Calculations on Na3C26(BH4)2 (P1) with r2SCAN+rVV10 yield a unit cell volume (78 atoms) of 741.0 Å³.
Calculations on K2 Li1 Na1 Se2 (P-4m2) with PET-OMat-S (machine-learned potential) yield a unit cell volume of 165.3 Å³, a number of atoms in the cell of 6 and a volume per atom of 27.55 Å³.